Simulation summary

| crystal | space group | method | remark | spin polarisation of a current along its best direction [%] | largest altermagnetic splitting [eV] | mean altermagnetic splitting [eV] |
|---|---|---|---|---|---|---|
| Ni$_{2}$PtO$_{4}$ | No. 17 | r2SCAN+U | not an altermagnet | 0.00 | 0.00 | 0.000 |